Ba2RhAuZn6 in Fm-3m was studied in r2SCAN, where its highest NQR line (Zn) equals 11.7 MHz.
LiCaIrH6 in F-43m was studied in r2SCAN, where its highest NQR line (H) equals 0.065 MHz.
Within r2SCAN, Sr2AlVO6 in No. 225 is found to have a highest NQR line (O) of 0.816 MHz.